Calculated properties

According to r2SCAN+U+rVV10, Np2VCl8 (space group C2/m) has a mean Bader charge (Np) of 2.07 e, a mean Bader charge (V) of 1.45 e and a mean Bader charge (Cl) of -0.70 e.
According to r²SCAN, BaIrCuAl5 (space group Imm2) has a mean Bader charge (Ba) of 1.17 e, a mean Bader charge (Ir) of -4.56 e, a mean Bader charge (Cu) of -2.73 e and a mean Bader charge (Al) of 1.22 e.